formula  space group  theory  remark  result
SnGe2  Imm2  r2SCAN  -  volume of the conventional unit cell 320.5 Å³; number of formula units Z 4
AlGaHf$_2$  P2$_1$/c  r2SCAN  -  unit-cell volume 301.4 Å³; number of formula units Z 4; volume per atom 18.84 Å³
D019 Co$_3$Mo  -  MACE-MPA-0 (machine-learned potential)  -  unit cell volume (Z = 2) 92.59 Å³
GaZnLuO$_4$  R3m  r2SCAN  -  cell volume V (hexagonal axes) 250.9 Å³; number of atoms in the cell 21; volume per atom 11.95 Å³
TiCoNiAl  Pmmm  PBE  -  cell volume (4 atoms) 50.41 Å³
rock-salt PbTe  -  LDA  -  unit cell volume (Z = 4) 263.9 Å³
CuCr$_5$  P4/mmm  r²SCAN+rVV10  -  conventional cell volume (Z = 1) 68.14 Å³
C$_5$H$_9$NO$_3$S  P1  MACE-MPA-0+D3(BJ) (machine-learned potential)  -  cell volume V 193.1 Å³; number of atoms in the cell 19
TiCaO$_3$  R3m  PBE  -  conventional cell volume (hexagonal axes, 15 atoms) 179.3 Å³
Fe$_2$Bi$_2$Sr$_3$O$_9$  I4/mmm  r²SCAN+U  -  conventional cell volume 470.1 Å³; number of formula units Z 2
Pd2Au3In2  C2/m  HSE06  -  cell volume (Z = 2) 247.2 Å³
In$_2$AsSb  P3m1  r2SCAN  -  volume of the unit cell 127.4 Å³; number of atoms in the cell 4
P$_2$S$_3$  Pnma  rev-vdW-DF2  -  unit cell volume (Z = 4) 399.9 Å³; volume per atom 19.99 Å³
Ru$_3$W$_5$  Cmmm  PBEsol  -  cell volume (16 atoms) 239.0 Å³
C$_4$H$_5$N$_3$S  P$\bar{1}$  rVV10  -  unit-cell volume (26 atoms) 272.4 Å³
FeMnCo$_2$  P4/mmm  r2SCAN  -  unit cell volume 45.95 Å³; number of formula units Z 1; volume per atom 11.49 Å³
Ag$_2$Se  Cmce  PBEsol  -  conventional cell volume 234.8 Å³; number of atoms in the cell 12
Tl$_3$SO$_3$F$_3$  R3  HSE06  -  conventional cell volume (hexagonal axes) 767.0 Å³; number of atoms in the cell 30
MnRh2  C2/m  r²SCAN+rVV10  not the ground state  cell volume 164.3 Å³; number of atoms in the cell 12
zinc-blende GaN  F$\bar{4}$3m  PBEsol  -  unit cell volume (8 atoms) 91.02 Å³
ZrHfNi$_2$S$_6$  P3m1  r²SCAN+rVV10  -  unit-cell volume 387.2 Å³; number of formula units Z 2; volume per atom 19.36 Å³
Al$_2$NiIr$_2$Ru$_3$  P4/mmm  r²SCAN+rVV10  -  volume of the conventional unit cell 104.9 Å³; number of formula units Z 1
AuAgCaSiS$_4$  C2  PET-OMAD-S (machine-learned potential)  doubtful: it relaxed to a cell whose proportions differ from the given one's by over 8%  conventional cell volume (16 atoms) 337.2 Å³
SnCd$_2$PbSe$_4$  Pmmm  mBEEF  -  cell volume (8 atoms) 206.1 Å³; volume per atom 25.76 Å³
α-FeF$_3$  -  r2SCAN  -  unit cell volume (hexagonal axes) 308.2 Å³; number of formula units Z 6; volume per atom 12.84 Å³
SrHfNb2O8  C2/m  r2SCAN  -  unit cell volume (Z = 2) 400.3 Å³; volume per atom 16.68 Å³
MgCu$_2$SiS$_4$  P$\bar{3}$m1  PBE  -  cell volume (8 atoms) 155.1 Å³
Fe$_2$Y  P$\bar{3}$m1  r²SCAN+rVV10  -  unit cell volume 54.81 Å³; number of formula units Z 1; volume per atom 18.27 Å³
Cr$_3$AlO$_6$  R$\bar{3}$  r2SCAN  -  conventional cell volume (hexagonal axes) 577.8 Å³; number of atoms in the cell 60
InAl  Pm$\bar{3}$m  PET-OMat-S (machine-learned potential)  -  unit-cell volume 45.49 Å³; number of atoms in the cell 2
Bi$_3$CaBa$_2$K$_3$  Imm2  vdW-DF-cx  -  cell volume V (18 atoms) 805.9 Å³
Ni$_3$ScTh$_6$  P6$_3$mc  LDA  -  cell volume V (Z = 2) 469.2 Å³